cubic BaSnO₃(110) on rhombohedral BiFeO₃(112̄0) by r2SCAN+rVV10 -> work of separation 2.97 J/m², shortest distance across 2.04 Å, interface dipole -0.510 eV
bcc Mo(110) on tetragonal BiOCl(001) by r2SCAN+rVV10 (remark: this method failed a lab check: work of separation) -> work of separation 0.71 J/m²
Fm-3m TaC(100) on F-43m GaAs(110) by r2SCAN+rVV10 (remark: this method failed a lab check: work of separation) -> work of separation 0.92 J/m²
fcc Pt(111) on fluorite-type DyH₂(111), fit 2 by r2SCAN+rVV10 -> work of separation 3.85 J/m², shortest distance across 1.66 Å, contact potential 2.88 eV
orthorhombic CsS(011) on hexagonal MoSe₂(0001) by r2SCAN+rVV10 -> work of separation 0.254 J/m², shortest distance across 3.59 Å, interface dipole -1.38 eV
Fd-3m PrMg2(111) on P6/mmm VB2(10-11) by r2SCAN+rVV10 -> work of separation 2.66 J/m², shortest distance across 2.35 Å, contact potential -1.47 eV
rhombohedral MnTiO₃(0001) on trigonal BaMg₂Bi₂(0001) by r2SCAN+rVV10 -> work of separation 1.70 J/m², shortest distance across 2.26 Å, interface dipole -2.26 eV
tetragonal TmOI(001) on palmierite-type Sr₃V₂O₈(011̄2) by r2SCAN+rVV10 -> work of separation 0.289 J/m², shortest distance across 3.23 Å, interface dipole -0.0862 eV
cubic LaSb(100) on tetragonal PdHg(101) by r2SCAN+rVV10 -> work of separation 1.48 J/m², shortest distance across 2.67 Å, contact potential -0.841 eV
cubic GaN(110) on orthorhombic BaTiO₃(010) by r2SCAN+rVV10 -> work of separation 1.27 J/m², shortest distance across 1.91 Å, interface dipole 1.39 eV
trigonal Te(101̄0) on cubic KCl(100) by r2SCAN+rVV10 -> work of separation 0.21 J/m², shortest distance across 3.39 Å, interface dipole 0.47 eV
cubic CoSi₂(110) on orthorhombic perovskite SrRuO₃(010) by r2SCAN+rVV10 -> work of separation 3.31 J/m², shortest distance across 1.68 Å, contact potential 0.167 eV
cubic YbHg(100) on rhombohedral IrF₃(011̄2) by r2SCAN+rVV10 (remark: this method failed a lab check: work of separation) -> work of separation 3.86 J/m²
fluorite-type DyH₂(111) on trigonal Sb₂Te(0001) by r2SCAN+rVV10 -> work of separation 0.96 J/m², shortest distance across 3.06 Å, contact potential -1.51 eV
β-Mo₂N(100) on L10 NbIr(100) by r2SCAN+rVV10 -> work of separation 3.98 J/m², shortest distance across 2.13 Å, contact potential -0.47 eV
cubic SrSe(100) on tetragonal InGaSb₂(001) [zincblende (100)] by r2SCAN+rVV10 -> work of separation 0.646 J/m², shortest distance across 2.87 Å, interface dipole -1.21 eV
I4/mmm K2HgO2(001) on Fm-3m HfO2(110) by r2SCAN+rVV10 -> work of separation 0.73 J/m², shortest distance across 2.12 Å, interface dipole -3.51 eV
orthorhombic CaAg(001) on hexagonal CaTa₄O₁₁(112̄0) by r2SCAN+rVV10 (remark: this method failed a lab check: work of separation) -> work of separation 1.74 J/m²
F-43m BP(110) on Pnma SrHfO3(001) by r2SCAN+rVV10 -> work of separation 2.17 J/m², shortest distance across 1.46 Å, interface dipole 2.30 eV
defect chalcopyrite ZnIn₂Se₄(100) on tetragonal ThOS(001) by r2SCAN+rVV10 -> work of separation 0.35 J/m², shortest distance across 2.64 Å, interface dipole 0.35 eV
I4/mmm KrF2(101) on Cmc21 Ca3Ti2O7(100) by r2SCAN+rVV10 -> work of separation 0.88 J/m², shortest distance across 2.21 Å, interface dipole 3.05 eV
orthorhombic Zn₂SnO₄(010) [spinel (110)] on cubic CdSe(110) by r2SCAN+rVV10 -> work of separation 1.21 J/m², shortest distance across 2.24 Å, interface dipole -0.25 eV
cubic LaH₂(110) on cubic PbTe(110), fit 2 by r2SCAN+rVV10 (remark: this method failed a lab check: work of separation) -> work of separation 1.10 J/m²
rhombohedral LiNbO₃(112̄0) on trigonal Te(101̄0) by r2SCAN+rVV10 -> work of separation 0.300 J/m², shortest distance across 2.72 Å, interface dipole 0.444 eV
orthorhombic MgB₇(011) on monoclinic TaON(100) by r2SCAN+rVV10 -> work of separation 1.87 J/m², shortest distance across 1.45 Å, interface dipole -0.201 eV
Pm-3m NiAl(110) on Imma NiFe2O4(100) [spinel (110)] by r2SCAN+rVV10 (remark: this method failed a lab check: work of separation) -> work of separation 1.89 J/m²
F-43m ScNiSb(110) on Pm-3m BaZrO3(110) by r2SCAN+rVV10 -> work of separation 2.09 J/m², shortest distance across 1.95 Å, interface dipole 0.793 eV
rhombohedral AlF₃(101̄4) on monoclinic As₂S₃(010) by r2SCAN+rVV10 -> work of separation 0.21 J/m², shortest distance across 2.98 Å, interface dipole 0.36 eV
W(110)/C-terminated antiperovskite-structured Ti₃AlC(111) stack by r2SCAN+rVV10 -> work of separation 5.66 J/m², work of adhesion (at most twice the metal's surface energy) 5.66 J/m², contact angle 63 degrees, spacing 1.24 Å
cubic Mg₃NF₃(100) on cubic PbS(100) by r2SCAN+rVV10 -> work of separation 0.978 J/m², shortest distance across 2.57 Å, interface dipole -0.115 eV
Fm-3m Li2Se(110) on F-43m SiC(110) by r2SCAN+rVV10 -> work of separation 1.65 J/m², shortest distance across 2.08 Å, interface dipole -1.62 eV
body-centered tetragonal In(110) on tetragonal Sr₃SiO₅(101) by r2SCAN+rVV10 (remark: this method failed a lab check: work of separation) -> work of separation 0.87 J/m²